First-principles data

formula, symmetry, method, net moment per formula unit [μB]
Ca2CoPt4Ge3, P-4m2, DFT-r2SCAN, 0.00